crystal; space group; method; result
C26H38Ge2N4; No. 2; r2SCAN+rVV10; "number of electrons in occupied 2p states per N atom 3.6; N 2p-band center vs. VBM (occupied states) -4.97 eV; number of electrons in occupied 1s states per H atom 0.7; H 1s-band center vs. VBM (occupied states) -5.76 eV; number of electrons in occupied 4s states per Ge atom 1.6; Ge 4s-band center vs. VBM (occupied states) -5.60 eV"
Sc7Sn3C2; No. 65; r2SCAN; "number of electrons in occupied 2p states per C atom 3.5; carbon 2p band centre (filled states only, Fermi level at zero) -2.94 eV"